Compound  Space group  Method  Result
ReThRbN$_{4}$  No. 11  r²SCAN  ΔE$_{f}$ -0.90 eV/atom
Hf$_{3}$ScN$_{2}$  No. 164  GGA-PBEsol  N(E) within ~0.4 eV of E$_{F}$ 0.715 states/eV per atom
CaIrGa6  P4/mmm  MACE-MPA-0 (machine-learned potential)  ΔE$_{f}$ -0.41 eV/atom
Pt$_{2}$BiLiO$_{4}$  No. 129  r²SCAN shifted to the HSE06 gap  computed onset energy in excess of the band gap E$_{g}$ 0.81 eV; direct absorption onset at α = 10 μm⁻¹ 2.42 eV; coefficient of direct absorption for 589 nm light 2.0 per μm; maximum theoretical PV efficiency for a 0.5-micrometer-thick absorber (direct absorption only) 11.1 %